[r2SCAN] TiIrZnAl (F-43m): centroid of the Ti-projected phonon DOS = 267 cm^-1, centroid of the Ir-projected phonon DOS = 109 cm^-1, centroid of the Zn-projected phonon DOS = 140 cm^-1, centroid of the Al-projected phonon DOS = 292 cm^-1
[r2SCAN+rVV10] KAs4O6Br (P6/mmm): centroid of the K-projected phonon DOS = 90 cm^-1, centroid of the As-projected phonon DOS = 227 cm^-1, centroid of the O-projected phonon DOS = 449 cm^-1, centroid of the Br-projected phonon DOS = 67 cm^-1
[r2SCAN] AgPtAsO6 (P-31c): ⟨ω_ph⟩ = 379 cm^-1, Debye temperature from the first moment of the phonon density of states = 727 K, largest gap in the phonon spectrum = 54 cm^-1, ZPE = 70.5 meV/atom, specific heat c_v at 298 K = 0.351 J/g·K
[r2SCAN+U] MnPdTeO6 (P-31c): centroid of the Mn-projected phonon DOS = 171 cm^-1, centroid of the Pd-projected phonon DOS = 274 cm^-1, centroid of the Te-projected phonon DOS = 247 cm^-1, centroid of the O-projected phonon DOS = 470 cm^-1